triclinic C10H7Br5O in P-1 was studied in r²SCAN+rVV10, where its calculated band gap equals 3.44 eV.

Within HSE06, tetragonal Ag16Ga8AlB7Se32 in I-4 is found to have a calculated band gap of 1.86 eV.

monoclinic RbMgAsS3 in P21/m was studied in r²SCAN+rVV10, where its hole mass (along b) equals 0.44 m_e, its hole mass (at 6° from a) equals 3.7 m_e and its hole mass (at 6° from the normal to the ab plane) equals 20 m_e.

tetragonal CaAg4Al2 in I4/mmm was studied in r2SCAN, where its energy of formation equals -0.22 eV per atom.

Ag2CdSnSe4 in I-4 was studied in HSE06, where its calculated least direct gap equals 0.88 eV.

trigonal ordered Ga0.875Al0.125Te0.25Se0.75 in P3m1 (at 2 GPa) was studied in HSE06+D3, where its volume equals 24.6 Å³ per atom.

Within r²SCAN+SOC, the (100) face of tetragonal LaZn3Si in I4mm (6.2 Å film) (remark: doubtful: it includes the strain energy of another functional's geometry) is found to have a surface energy of 1.25 J/m².

Within r²SCAN with HSE06 band edges, silicon incorporated on the boron sublattice (Si_B) in hexagonal Tb3WO6(BO3) in P63 (in the growth that favours it most) is found to have a formation energy with Fermi level at valence band top (charge +1) of -0.71 eV, a formation energy with Fermi level at valence band top (charge 0) of 3.28 eV and a formation energy with Fermi level at valence band top (charge -1) of 7.30 eV.

Within PBEsol, hexagonal AlZr3 in P-6m2 is found to have a resistivity times mean free path, ρλ (in the basal plane) of 11.28 10⁻¹⁶ Ω m² and a resistivity times mean free path, ρλ (along c) of 13.62 10⁻¹⁶ Ω m².

monoclinic BaCaTiSe4 in P21/m was studied in PBEsol, where its mean electron mass equals 1.01 electron masses.

Within r2SCAN, layered LiNbO2 is found to have a bulk over shear modulus of 1.50, a longitudinal sound speed of 7.40 km/s, a transverse sound speed of 4.40 km/s, a mean sound speed of 4.87 km/s, a Debye temperature of 684 K and a minimum lattice thermal conductivity of 2.0 W/(m K).

trigonal Ag2NpSe3 in P31m was studied in r²SCAN+rVV10, where its hole mass (in the ab plane) equals 9.3 m_e and its hole mass (along c) equals 1.9 m_e.

Within r²SCAN+rVV10, monoclinic Cd2AsCl2 in P21/c is found to have a bulk over shear modulus of 2.66, a longitudinal sound speed of 3.53 km/s, a transverse sound speed of 1.77 km/s, a mean sound speed of 1.98 km/s, a Debye temperature of 201 K and a minimum lattice thermal conductivity of 0.45 W/(m K).

Within r2SCAN, Sc3Zr2In3 in Immm is found to have a log moment slope with log volume of 3.43 and a hydrostatic bulk modulus of 78.5 GPa.

Within r2SCAN, cubic La3Co4Sn4 in I-43m is found to have a field gradient Vzz (La) of -22.3 ×10²¹ V/m², a field gradient's asymmetry (La) of 0.00, a quadrupole coupling size (La) of 111 MHz, a highest NQR line (La) of 23.8 MHz, a field gradient Vzz (Co) of 2.42 ×10²¹ V/m² and a field gradient's asymmetry (Co) of 0.96.

trigonal Sn3As2Te6 in P-3 was studied in r²SCAN+rVV10, where its interband ε2 (0.5 eV) equals 4.7, its interband ε2 (0.75 eV) equals 6.6, its interband ε2 (1 eV) equals 16, its interband ε2 (1.25 eV) equals 15, its interband ε2 (1.5 eV) equals 21 and its interband ε2 (2 eV) equals 20.

Within GW (G0W0 from r²SCAN), monoclinic Cs2H2Te in C2/c is found to have a calculated band gap of 4.32 eV.

monoclinic Fe2Se3 in C2/m was studied in r2SCAN (remark: without LO-TO splitting), where its top optical phonon equals 226 cm⁻¹.

A neutral tungsten vacancy (V_W) (site 2 of 2) in trigonal ordered TaWS1.5Se2.5 in P3m1 (48-atom cell, from the pure elements) was studied in rVV10, where its defect formation energy equals 4.42 eV.

An isolated sheet of monoclinic Zr2TiSe3Te3 in Cm (2 layers) was studied in r²SCAN+D3(BJ), where its cleavage energy equals 0.38 J/m².

triclinic C17H22N2O2 in P1 was studied in r²SCAN+rVV10, where its electrons per atom (filled shells, N 2p) equals 3.9 and its band centre from the valence band top (filled shells, N 2p) equals -6.18 eV.

Within r²SCAN+U, monoclinic Ca2NbWO6 in P21/c is found to have a largest spin moment within a sphere of 1.38 μB, a mean spin splitting in the top 1 eV of filled states of 0.029 eV, a mean spin splitting in the bottom 1 eV of empty states of 0.028 eV and a best other order less best altermagnet of 0.1 meV per magnetic atom.

Within r²SCAN+U, monoclinic VSiO3 in C2/c is found to have an elastic constant (C44) of 68.2 GPa, an elastic constant (C55) of 83.0 GPa, an elastic constant (C66) of 97.6 GPa, an elastic constant (C15) of 20.8 GPa, an elastic constant (C25) of 11.0 GPa and an elastic constant (C35) of 35.9 GPa.

Within r2SCAN, orthorhombic Mg3Ni2Sn3 in Cmcm is found to have a wavelength (dip in reflectance) of 600 nm and a reflectance (dip in reflectance) of 53 %.

Within PBEsol, orthorhombic Ca2In in Pnma (+1% biaxial strain in the (001) plane) is found to have a density of states within about 0.4 eV of the Fermi level of 0.801 states/eV per atom, an energy relative to the unstrained cell of 0.800 meV/atom and a mean in-plane stress, positive in tension of 0.603 GPa.

Within HSE06, PtAuPb2 in R-3m (remark: doubtful: it includes the strain energy of another functional's geometry) is found to have an energy of formation of -0.07 eV per atom.

Within r2SCAN, orthorhombic NaAg3F6 in Amm2 is found to have a net moment of 0.00 μB per atom.

Within r2SCAN, orthorhombic ScHf3Co2 in Pmc21 is found to have a unscreened plasma energy of free electrons of 2.80 eV, a least unscreened plasma energy over polarisations of 2.27 eV, a lowest plasmon of 16.11 eV, a sunlight absorbed by an opaque piece of 47 %, a daylight through a 10 nm film of 22 % and a width of hyperbolic range of 0.00 eV.

monoclinic YScRh in P21/m was studied in r2SCAN, where its width of hyperbolic range equals 0.00 eV and its mean interband ε2 from 800 to 2500 nm equals 27.

rhombohedral MoSbF6 in R-3 was studied in TASK, where its largest spin moment on one atom equals 2.720 μB.

monoclinic VNb2N3 in Cm was studied in PBEsol+DMFT, where its calculated band gap equals 0.00 eV.

Within r2SCAN, monoclinic Fe3GeC in C2/c is found to have an elastic constant (C44) of 46.6 GPa, an elastic constant (C55) of 70.4 GPa, an elastic constant (C66) of 71.3 GPa, an elastic constant (C15) of 27.9 GPa, an elastic constant (C25) of -10.9 GPa and an elastic constant (C35) of 3.9 GPa.